Formula, Space group, Method, Result, expt.
TlNbO4, "P2/c, no. 13", r2SCAN meta-GGA, crystal density 7.79 g cm⁻³; E_compound − E_competing phases -28 meV/atom; cohesive energy Ec 5.35 eV per atom, -
Na2MgZnP2, Ibam, r2SCAN+rVV10, crystal density 2.78 g cm⁻³; E_compound − E_competing phases 10 meV/atom; cohesive energy Ec 2.78 eV per atom, -
KAsSe2, "Cc, no. 9", r2SCAN+rVV10, crystal density 3.73 g cm⁻³; E_compound − E_competing phases -16 meV/atom; cohesive energy Ec 3.06 eV per atom, -
Ba3SrTi2Re2O12, P4/mmm, r2SCAN meta-GGA, crystal density 7.55 g cm⁻³; E_compound − E_competing phases 13 meV/atom; cohesive energy Ec 6.20 eV per atom; total density of states (TDOS) at EF 0.04 per eV per atom, -
Sr4Fe4O11, "Cmmm, no. 65", r2SCAN meta-GGA, crystal density 5.44 g cm⁻³; E_compound − E_competing phases -16 meV/atom; cohesive energy Ec 5.35 eV per atom, -
rhombohedral calcium monouranate, -, r2SCAN meta-GGA, crystal density 7.44 g cm⁻³; E_compound − E_competing phases -122 meV/atom; cohesive energy Ec 6.63 eV per atom, density 7.45 g/cm³
Rb2MnGeCl6, Fm-3m, r2SCAN+U, crystal density 3.10 g cm⁻³; E_compound − E_competing phases 39 meV/atom, -
RbFe(SO4)2, "P-3, no. 147", r2SCAN+U, crystal density 3.24 g cm⁻³, -